According to PBE+D3(BJ), Bi8Te9 in R-3m, rhombohedral has a conventional cell volume (hexagonal axes) of 1710 Å³ and a number of atoms in the cell of 51.
At the PET-OMAD-S (machine-learned potential) level, RuCu5Al in R3m, rhombohedral shows a unit cell volume (hexagonal axes) of 256.6 Å³, a number of formula units Z of 3 and a volume per atom of 12.22 Å³.
According to N12, Ag2CdVTe4 in I-42m, tetragonal has a unit cell volume (Z = 2) of 496.8 Å³.
According to HSE06 hybrid DFT, CsVTe3 in C2221 has a volume of the conventional unit cell (Z = 4) of 707.9 Å³.
At the DFT (PBE) level, rutile-type CrO2 shows a unit-cell volume of 57.85 Å³, a number of atoms in the cell of 6 and a volume per atom of 9.642 Å³.
According to SOGGA, Zr4Li in C2/m has a conventional cell volume (Z = 2) of 206.1 Å³ and a volume per atom of 20.61 Å³.
According to DFT (PBEsol), CeNi2As2 in I4/mmm, tetragonal has a cell volume V (10 atoms) of 160.7 Å³.
At the DFT (PBEsol) level, Mn2Co5 in C2/m shows a conventional cell volume (14 atoms) of 144.8 Å³ and a volume per atom of 10.35 Å³.
According to r2SCAN meta-GGA, CsIBr6 in C2/m, monoclinic has a cell volume V of 658.2 Å³ and a number of atoms in the cell of 16.
At the r2SCAN meta-GGA level, Al2SiO5 in Cmcm, orthorhombic shows a unit cell volume (Z = 4) of 294.4 Å³.
According to r2SCAN meta-GGA, MgCdSi2As4 in I-4, tetragonal has a cell volume of 378.4 Å³, a number of formula units Z of 2 and a volume per atom of 23.65 Å³.
According to r²SCAN+rVV10, FeSeS in P2_13, cubic has a unit cell volume (12 atoms) of 172.7 Å³.
At the r2SCAN meta-GGA level, MgAc4HgGe2 in R-3m, rhombohedral shows a unit cell volume (hexagonal axes) of 757.4 Å³ and a number of atoms in the cell of 24.
At the MACE-MPA-0 (machine-learned potential) level, Hf2GeSiO8 in C2/m, monoclinic shows a unit-cell volume of 256.1 Å³ and a number of formula units Z of 2.
At the Stillinger-Weber (force field) level, CdZn5TeS2Se3 in Cm shows a conventional cell volume of 565.6 Å³ and a number of formula units Z of 2.
At the PET-OMat-S (machine-learned potential) level, MgZn5P4 in P-42m, tetragonal shows a volume of the unit cell (10 atoms) of 192.2 Å³.
According to r²SCAN+rVV10, VSn2S5Se in P3m1, trigonal has a unit-cell volume of 197.6 Å³ and a number of atoms in the cell of 9.
According to r2SCAN meta-GGA, TlSbTeSe in R3m, rhombohedral has a volume of the unit cell (hexagonal axes, Z = 3) of 380.4 Å³.
At the r2SCAN meta-GGA level, Ca2Pt in Fm-3m, cubic shows a unit cell volume (Z = 4) of 333.8 Å³.
According to DFT-LDA, ZrTiN2O in Fmm2, orthorhombic has a unit cell volume (20 atoms) of 307.2 Å³.
According to DFT (PBEsol), wurtzstannite Cu2ZnSnS4 has a unit cell volume (Z = 2) of 311.8 Å³.
At the DFT (PBEsol) level, KIBr6 in P-1 shows a cell volume V (Z = 1) of 288.9 Å³.
At the r2SCAN meta-GGA level, AgTiWO6 in C2/c shows a unit cell volume of 434.5 Å³, a number of atoms in the cell of 36 and a volume per atom of 12.07 Å³.
At the DFT (PBEsol) level, rocksalt ScP in Fm-3m, cubic shows a unit cell volume of 144.5 Å³, a number of atoms in the cell of 8 and a volume per atom of 18.06 Å³.